Li2CaHfF8 (I-4)
functional: DFT (r2SCAN)
atomization energy per atom with SOC: 5.38 eV atom⁻¹

KIrCl6 (C2/c)
functional: r2SCAN+rVV10
atomization energy per atom with SOC: 2.99 eV atom⁻¹

RbNaOsO4 (I-4)
functional: DFT (r2SCAN)
atomization energy per atom with SOC: 4.45 eV atom⁻¹

Pt2Sc2O7 (Fd-3m)
functional: DFT (r2SCAN)
atomization energy per atom with SOC: 5.64 eV atom⁻¹

CuHf2F11 (C2/c)
functional: DFT (r2SCAN)
atomization energy per atom with SOC: 5.14 eV atom⁻¹

ZrIrZnAl (F-43m)
functional: DFT (r2SCAN)
atomization energy per atom with SOC: 4.98 eV atom⁻¹

tetragonal tungstia (P4/ncc)
functional: DFT (r2SCAN)
atomization energy per atom with SOC: 6.32 eV atom⁻¹
measured: WO3 (P21/c): cohesive energy = 2439.8 kJ/mol (atomisation enthalpy at 298 K)

Y3IrO7 (Cmcm)
functional: DFT (r2SCAN)
atomization energy per atom with SOC: 6.46 eV atom⁻¹

Rb2TaOCl5 (I4mm)
functional: r2SCAN+rVV10
atomization energy per atom with SOC: 4.28 eV atom⁻¹